DFT results

Crystal; Symmetry; Theory; Average distance from As to its 4 nearest neighbors [angstrom]
Zn2Si2PAs3; #5; PBEsol; 2.401